Formula & Symmetry & System & Theory & Remark & Net moment [μB per atom] \\
\hline
Ta2VO7 & C2/c & - & r2SCAN+U+rVV10 & the magnetic order is undecided & 0.10 \\
AuZn4 & I4/m & - & r2SCAN+rVV10 & - & 0.00 \\
Ag2Ni3Cl8 & C2/m & - & r2SCAN+U & - & 0.00 \\
HfMnNiZn2Ge4 & P3m1 & - & r2SCAN meta-GGA & the magnetic order is undecided & 0.01 \\
Pd3Ge & I4/mcm & - & r2SCAN+rVV10 & - & 0.00 \\
Na7CaTi8Te16 & P-3m1 & - & r2SCAN meta-GGA & the magnetic order is undecided & 0.28 \\
YBiO & P2/m & - & r2SCAN+rVV10 & - & 0.00 \\
IrPS & P213 & - & r2SCAN+rVV10 & - & 0.00 \\
MgNb2O4 & Pmma & - & r2SCAN+rVV10 & - & 0.00 \\
V3FeCoPd2Zn & P4mm & - & r2SCAN meta-GGA & the magnetic order is undecided & 0.00 \\
GeTaS4 & I-42m & - & r2SCAN+rVV10 & - & 0.00 \\
Ru2Co2Cu2AlGa & P4mm & 1 + 1 superlattice & r2SCAN meta-GGA & - & 0.55 \\
PbFeBr5 & C2/c & - & r2SCAN+U+rVV10 & - & 0.00 \\
RbLiGd2S4 & Cmcm & - & r2SCAN meta-GGA & - & 0.00 \\
Ag2MnSnS4 & I-42m & - & DFT-LDA & - & 0.00 \\
manganese orthogermanate & Imma & - & r2SCAN+U & - & 0.00 \\
BiVSbO6 & C2/c & - & r2SCAN+U & - & 0.11 \\
Co2Fe & I4/mcm & - & HSE06 hybrid DFT & - & 2.19 \\
Cs4RhO5 & I4 & - & r2SCAN meta-GGA & - & 0.00 \\
V2MoS5Te & P3m1 & - & PBEsol+SOC & - & 0.16 \\
Li5MgB5 & P-6m2 & - & r2SCAN meta-GGA & - & 0.00 \\
MnCu4Al5 & P4/mmm & -0.75% biaxial strain in the (100) plane & r2SCAN meta-GGA & - & 0.23 \\
Tl3P11 & Cm & - & HSEsol & - & 0.00 \\
HgMnAl4Se8 & P-4 & - & r2SCAN+rVV10 & - & 0.00 \\
LiGdTe2 & R-3m & - & r2SCAN+rVV10 & - & 0.00 \\
HgSiSb2 & I-42d & - & HSE06+D3 & - & 0.00 \\
C7H7ClCoN2O4 & C2/c & - & r2SCAN+rVV10 & - & 0.14 \\
Pd7Se2 & P2_1/c & - & DFT (PBEsol) & - & 0.00 \\
NiTiMoO6 & P21/c & - & r2SCAN+U & the magnetic order is undecided & 0.22 \\
Sc8C4N & R-3m & - & r2SCAN meta-GGA & - & 0.08 \\
Cu2CdGeSe3S & Cm & - & r2SCAN+rVV10 & - & 0.00 \\
RuIr3O8 & Immm & - & r2SCAN meta-GGA & - & 0.04 \\